Calculated properties

## WOF3 [P212121]
r2SCAN+U results
antiferromagnetic ordering temperature: 61 K
T_ord (mean field): 169 K
θCW: 142 K
spin-wave bandwidth: 167 meV
maximum spin wave speed c_max: 10 km/s
lowest magnon velocity: 2.7 km/s

## double perovskite Sr2NiTeO6 [C2/m]
r2SCAN+U results
antiferromagnetic ordering temperature: 23 K
T_ord (mean field): 45 K
θCW: -103 K
spin-wave bandwidth: 20 meV
maximum spin wave speed c_max: 12 km/s
lowest magnon velocity: 3.0 km/s
experiment: Néel temperature = 35 K (monoclinic double perovskite, powder); Sr2NiTeO6 (phase not stated): Curie-Weiss temperature = -210 K (nanostructure, nanocrystalline sample, magnetic susceptibility)

## MgZn2Ti3O8 [C2/m]
r2SCAN+U results
antiferromagnetic ordering temperature: 49 K
T_ord (mean field): 68 K
θCW: -16 K
spin-wave bandwidth: 49 meV
maximum spin wave speed c_max: 15 km/s
lowest magnon velocity: 9.5 km/s

## Sr₃CrSbO₇ [I4mm, #107]
DFT-r2SCAN results
antiferromagnetic ordering temperature: 113 K
T_ord (mean field): 281 K
θCW: -294 K
spin-wave bandwidth: 49 meV
maximum spin wave speed c_max: 21 km/s

## Ag₂CoF₆ [P2₁/c, #14]
r2SCAN+U results
antiferromagnetic ordering temperature: 17 K
T_ord (mean field): 222 K
θCW: 11 K
spin-wave bandwidth: 471 meV
maximum spin wave speed c_max: 1.8 km/s

## Ba₄Fe₂WMoO₁₂ [C2, #5]
r2SCAN+U results
antiferromagnetic ordering temperature: 44 K
T_ord (mean field): 54 K
θCW: -30 K
spin-wave bandwidth: 10 meV
maximum spin wave speed c_max: 4.1 km/s
lowest magnon velocity: 3.1 km/s